Computed values

We ran SevenNet-0 (machine-learned potential) on tetragonal BaO2 in I4/mmm ((001) plane strained biaxially by -1.2%) and found that its softest optical mode frequency at q = 0 (negative if unstable) is 157.1 cm⁻¹.
We ran HSE on Ga2S3 in C2 and found that its calculated band gap is 2.92 eV. In experiments on Ga2S3 (Cc), the band gap is 2.8 eV.